Calculated properties

monoclinic AgErO$_8$W$_2$ [C2/m, #12] was studied in DFT (r2SCAN) (remark: 4f moments left out), where its magnetic moment per formula unit equals 0.00 μB.
tetragonal Co$_4$GeMn$_3$ [I4/mmm, #139] was studied in DFT (r2SCAN), where its magnetic moment per formula unit equals 13.02 μB.
rhombohedral Cr$_4$K$_3$S$_8$ [R3m, #160] was studied in DFT (r2SCAN) (remark: the magnetic order is undecided), where its magnetic moment per formula unit equals 11.00 μB.
tetragonal Ba$_3$O$_9$TaTi$_2$ [P4/mmm, #123] was studied in DFT-PBE (remark: doubtful; another spin order may be lower), where its magnetic moment per formula unit equals 0.54 μB.
Nb4Mn4GaSb3 [P-43m] was studied in DFT-PBE, where its magnetic moment per formula unit equals 5.98 μB.
Within DFT (r2SCAN), HfTiIr6 [Fm-3m] is found to have a magnetic moment per formula unit of 0.00 μB.
Within DFT (r2SCAN), orthorhombic BaCuS$_3$Ti [Cmcm, #63] is found to have a magnetic moment per formula unit of 1.00 μB.
rhombohedral In$_2$S$_5$Zn$_2$ [R3m, #160] was studied in optB86b-vdW, where its magnetic moment per formula unit equals 0.00 μB.
tetragonal F$_6$Li$_2$Ti [P4$_2$/mnm, #136] was studied in DFT (r2SCAN), where its magnetic moment per formula unit equals 0.00 μB.
Within hybrid DFT (HSE06), orthorhombic Ag$_2$BaS$_4$V [I222, #23] is found to have a magnetic moment per formula unit of 1.00 μB.
orthorhombic NiPt$_5$ [Cmmm, #65] was studied in DFT (r2SCAN), where its magnetic moment per formula unit equals 2.16 μB.
SrVO3 [C2221] was studied in DFT (r2SCAN), where its magnetic moment per formula unit equals 1.0 μB.
Within DFT (r2SCAN), cubic FeHf [Pm$\bar{3}$m, #221] is found to have a magnetic moment per formula unit of 0.00 μB.
Within DFT-PBEsol, hexagonal C$_3$V$_2$W [P6$_3$/mmc, #194] is found to have a magnetic moment per formula unit of 0.00 μB.
Ni7Zn [Fm-3m] was studied in optB88-vdW, where its magnetic moment per formula unit equals 3.01 μB.
monoclinic BiO$_4$Ta [C2/c, #15] was studied in hybrid DFT (HSE06), where its magnetic moment per formula unit equals 0.00 μB.
Within r²SCAN+rVV10, hexagonal HgNaP [P6$_3$/mmc, #194] is found to have a magnetic moment per formula unit of 0.00 μB.
Within DFT (r2SCAN), cubic Cr$_2$SiV [Fm$\bar{3}$m, #225] is found to have a magnetic moment per formula unit of 3.0 μB.
Within DFT (r2SCAN), PrPdTl [P-62m] (remark: 4f moments left out) is found to have a magnetic moment per formula unit of 0.00 μB.
Within DFT (r2SCAN), hexagonal InLuPd [P$\bar{6}$2m, #189] is found to have a magnetic moment per formula unit of 0.00 μB.
cubic GdPd$_3$ [Pm$\bar{3}$m, #221] was studied in revPBE+D3 (remark: in its own antiferromagnetic order), where its magnetic moment per formula unit equals 0.00 μB.
PbFeO(BO3) [Pnma] was studied in r²SCAN0 (remark: in its own antiferromagnetic order), where its magnetic moment per formula unit equals 0.00 μB.
Ti5MnSn3 [P63/mcm] was studied in DFT-PBE, where its magnetic moment per formula unit equals 0.00 μB.
U2N3 [P-3m1] was studied in DFT (r2SCAN), where its magnetic moment per formula unit equals 3.0 μB.